Calculated properties

Ta4AlGeC2 (space group P-6m2)
functional: r2SCAN
aluminum electric field gradient (V_zz): -4.09 ×10²¹ V/m²
EFG asymmetry parameter η at the Al site: 0.00
absolute value of eQV_zz/h at the aluminum nucleus: 14.5 MHz
highest nuclear quadrupole resonance frequency of aluminum: 4.35 MHz
germanium electric field gradient (V_zz): -12.5 ×10²¹ V/m²
EFG asymmetry parameter η at the Ge site: 0.00

HfPd2Au6, (100)-oriented film, about 12 Å thick (on the ordered crystal's own axes), with Ag for the outermost Au
functional: PBEsol
work function: 4.40 eV

SrNiZn2 (space group R3m)
functional: r2SCAN
E_f: -0.23 eV atom⁻¹

ZnWO4 (space group C2/c)
functional: r2SCAN+rVV10
bulk elastic modulus: 68 GPa
experimental value: ZnWO4 (wolframite, P2/c): bulk modulus = 145 GPa

chalcopyrite CuInSe2 (space group I-42d), +0.8% biaxial strain in the (110) plane
functional: PET-OMat-S (machine-learned potential)
elastic strain energy: 1.017 meV atom⁻¹
avg. in-plane stress (+ = tension): 0.773 GPa

NiPdZn2 (space group P4/mmm)
functional: r2SCAN
nickel electric field gradient (V_zz): -0.35 ×10²¹ V/m²
EFG asymmetry parameter η at the Ni site: 0.00
absolute value of eQV_zz/h at the nickel nucleus: 1.36 MHz
highest nuclear quadrupole resonance frequency of nickel: 0.679 MHz
palladium electric field gradient (V_zz): 5.17 ×10²¹ V/m²
EFG asymmetry parameter η at the Pd site: 0.00

C26H16Te2 (space group P2/c)
functional: r2SCAN+D3(BJ)
calculated direct gap E_g,dir: 2.406 eV

AgInSe2(101) on CdGeAs2(101), coincidence cell 2
functional: HSE06
remark: this method missed its lab check
valence band step from CdGeAs2 to AgInSe2: -0.16 eV
conduction band step from CdGeAs2 to AgInSe2: 0.28 eV

PtAl4Ge5 (space group C2/m)
functional: r2SCAN
net magnetic moment μ: 0.00 Bohr magnetons per atom

GaAlS2 (space group P-6m2)
functional: PET-OMAD-S+D3(BJ) (machine-learned potential)
frequency of the lowest Γ-point optical mode (negative values denote imaginary frequencies): 33.34 cm^-1

Ba2ScBiN6 (space group P4/mmm)
functional: r2SCAN
calculated bandgap energy: 0.00 eV

Mo3Ge on Si(111)
functional: r2SCAN
specific interfacial energy: 0.823 J/m²

URu2Si2 (space group I4/mmm)
functional: PBE0
net magnetic moment μ: 0.53 Bohr magnetons per atom

Li4Ca3Ge2N6 (space group C2/m)
functional: r2SCAN
energy above the convex hull: 0.0 meV atom⁻¹
cohesive energy of the solid: 4.07 eV atom⁻¹
mass per unit volume: 3.53 g/cm3

Zr6IrSn2 (space group P-62m)
functional: r2SCAN
plasma frequency ω_p: 3.69 eV
square root of the mean-square Fermi velocity: 3.52 ×10⁵ m/s
electrical resistivity times electron MFP: 13.3 ×10⁻¹⁶ Ω m²
ω_p,min: 2.33 eV
maximum plasma frequency: 5.48 eV
resistivity–mean free path product along the best axis: 6.35 ×10⁻¹⁶ Ω m²

MgRuO2(OH)2 (space group P63/m)
functional: r2SCAN
net magnetic moment μ: 0.00 Bohr magnetons per atom

LaLuNb2O8 (space group Cm), -2% biaxial strain in the (001) plane
functional: PBEsol
remark: without LO-TO splitting
ω_max(Γ): 847 cm^-1

VO (space group Pmmn), temperature: 300
functional: HSE06
remark: without scattering by spins
lattice thermal conductivity along the most conductive direction at 300 K from the Boltzmann transport equation with HSE06: 67.70 W/(m K)
average isotopically pure lattice thermal conductivity at 300 K (BTE, HSE06): 58.37 W/(m K)
phonon thermal conductivity along a at 300 K from the BTE with HSE06 force constants: 67.70 W/(m K)
bb component of the lattice thermal conductivity tensor at 300 K (BTE with HSE06 force constants): 57.92 W/(m K)
lattice part of the thermal conductivity parallel to c at 300 K (Boltzmann transport theory, HSE06 hybrid DFT): 49.38 W/(m K)

YSbSe3 (space group P21/m), Sb-site Sn (Sn_Sb)
functional: r2SCAN+rVV10 with HSE06 band edges
E_ZPL (electron capture, initial charge 0): 1.01 eV
reorganisation energy λ for electron capture by a centre of charge 0: 0.28 eV
mean phonon energy of the q → q − 1 electron-capture transition with q = 0: 20 meV
lower-bound estimate of the Huang–Rhys parameter S for electron trapping in charge state 0: 14.1
classical barrier for nonradiative electron capture in the 0 charge state: 0.46 eV
vertical emission energy for radiative electron capture by the 0 state: 0.73 eV

Hf3ZnN (space group Cmcm)
functional: PBEsol
ρ_el-ph (T = 300 K, lowest-resistivity direction): 26.67 μΩ-cm
ratio of the resistivity along the least conductive direction to that along the most conductive: 4.77
ρ_ph(77 K) from Ziman's resistivity formula: 8.75 μΩ-cm
phonon-limited TCR at 300 K: 0.363 % per K
τ_Drude(300 K): 7.8 fs
PBEsol plasma energy: 3.55 eV

SrRuO4F (space group C2/m)
functional: r2SCAN
m*_DOS (electrons): 8.1 mₑ
conduction-band effective DOS at 300 K: 5.8e+20 per cm³
energy of the next same-spin conduction band above the lowest conduction band: 0.00 eV
effective hole mass for density of states calculations: 28 mₑ
300 K effective density of valence-band states N_V: 3.8e+21 per cm³
separation of the two highest valence bands in the VBM spin channel: 0.00 eV

PtSe2(0001) on LiNbO2(0001)
functional: r2SCAN+rVV10 with HSE06 band edges
remark: this method failed a lab check: a barrier's change between two metals on one substrate
n-type barrier height: 2.19 eV
p-type barrier height: 0.17 eV

Ag2ZnAuF6 (space group P-1)
functional: r2SCAN
energy above the convex hull: 80 meV atom⁻¹
cohesive energy of the solid: 3.12 eV atom⁻¹
mass per unit volume: 7.20 g/cm3
ΔE_f with SOC: -1.528 eV atom⁻¹

VAu5BeSb3 (space group Pmm2)
functional: r2SCAN+rVV10
site magnetic moment (max.): 2.09 μB
saturation magnetization: 0.00 T
abs((N_↑ − N_↓)/(N_↑ + N_↓)) at E_F: 0.00 %
ferromagnetic stabilization energy relative to the lowest competing magnetic order: -173 meV per magnetic atom